DFT results

Formula	Symmetry	Method	Result
Y2Cu4Ga3Sn	P-4m2	r2SCAN meta-GGA	R(450 nm) 46 %; R(550 nm) 52 %; R(633 nm) 56 %; R(650 nm) 59 %
Chevrel phase InMo6Se8	R-3	r2SCAN meta-GGA	indium 5s occupation number per atom 1.7; band center ε_5s − EF of occupied In states -3.40 eV; indium 5p occupation number per atom 1.1; molybdenum 4d occupation number per atom 5.2; band center ε_4d − EF of occupied Mo states -2.41 eV; selenium 4p occupation number per atom 4.4
Na4(O2)F6	P-1	r2SCAN meta-GGA	formation energy -1.92 eV/atom
cubic AlCr2Te4	Fd-3m	r²SCAN+rVV10	DOS at the Fermi level (SOC included) 0.35 per eV per atom